Calculated properties

Task: estimate the r2SCAN+rVV10 result for Cmce Bi2TeO6(010) on Pnma BaI2(100), fit 2.
Answer: work of separation 0.765 J m-2, closest atomic contact across the interface 2.76 angstrom and interface dipole barrier -0.634 eV

Task: estimate the r2SCAN+rVV10 result for Im-3m Mo(111) on P-6m2 ZrTe(11-20).
Answer: work of separation 2.72 J m-2, closest atomic contact across the interface 2.63 angstrom and contact potential difference Φ(film) − Φ(substrate) 0.296 eV

Q: What does r2SCAN+rVV10 give for GaP(110)/MgS(100)?
A: The work of separation is 0.58 J m-2, the closest atomic contact across the interface is 2.58 angstrom and the interface dipole barrier is 1.22 eV.

Task: estimate the r2SCAN+rVV10 result for TiC(100)/GaP(110) (remark: this method failed a lab check: work of separation).
Answer: work of separation 1.11 J m-2

Q: What does r2SCAN+rVV10 give for SiO₂(001) (P4₁2₁2)/ferroelectric orthorhombic HfO₂(100)?
A: The work of separation is 3.21 J m-2, the closest atomic contact across the interface is 1.64 angstrom and the interface dipole barrier is 1.33 eV.

Task: estimate the r2SCAN+rVV10 result for Pd(111) on MgSiN₂(100) (remark: this method failed its lab check).
Answer: work of separation 2.36 J m-2, W_adh (upper limit 2 × metal surface energy) 2.36 J m-2 and wetting angle 76 degrees

Q: What does r2SCAN+rVV10 give for V(100)/LaPd₃(100)?
A: The work of separation is 5.24 J m-2, the closest atomic contact across the interface is 2.62 angstrom and the contact potential difference Φ(film) − Φ(substrate) is -1.00 eV.

Task: estimate the r2SCAN+rVV10 result for CuAl₂(101)/AgInS₂(101) (remark: this method failed a lab check: work of separation).
Answer: work of separation 1.24 J m-2

Task: estimate the r2SCAN+rVV10 result for V₂C(111)/AuSn₄(010).
Answer: work of separation 2.68 J m-2, closest atomic contact across the interface 2.34 angstrom and contact potential difference Φ(film) − Φ(substrate) -0.610 eV

Task: estimate the r2SCAN+rVV10 result for Im-3m Na(100) on Pm-3m LaMg(100), fit 2.
Answer: work of separation 0.690 J m-2, closest atomic contact across the interface 3.08 angstrom and contact potential difference Φ(film) − Φ(substrate) -0.838 eV

Q: What does r2SCAN+rVV10 give for PdTe₂(0001)/YScO₃(110) (remark: this method failed a lab check: work of separation)?
A: The work of separation is 0.483 J m-2.

Q: What does r2SCAN+rVV10 give for hexagonal Si₃N₄(101̄0)/MnPS₃(001)?
A: The work of separation is 0.476 J m-2, the closest atomic contact across the interface is 2.46 angstrom and the interface dipole barrier is 1.19 eV.

Q: What does r2SCAN+rVV10 give for R-3m PtCoO2(01-12) on P63/mmc Sc2O2S(0001) (remark: this method failed a lab check: work of separation)?
A: The work of separation is 1.41 J m-2.

Task: estimate the r2SCAN+rVV10 result for P21/c Pd7Se2(001) on I-42d AgAlSe2(101) (remark: this method failed a lab check: work of separation).
Answer: work of separation 1.36 J m-2

Q: What does r2SCAN+rVV10 give for TiO₂(110) (P4₂/mnm)/hexagonal Si₃N₄(112̄0)?
A: The work of separation is 2.18 J m-2, the closest atomic contact across the interface is 1.65 angstrom and the interface dipole barrier is -1.45 eV.

Task: estimate the r2SCAN+rVV10 result for Cu₂HgSiTe₄(110)/Ag₂SeO₄(011).
Answer: work of separation 0.71 J m-2, closest atomic contact across the interface 1.95 angstrom and interface dipole barrier -0.50 eV